DFT results

| Compound | Method | Shortest distance across [Å] | Interface dipole [eV] |
|---|---|---|---|
| orthorhombic NiSi(001)/cubic CaF<sub>2</sub>(111) | r²SCAN+rVV10 | 1.78 | 1.67 |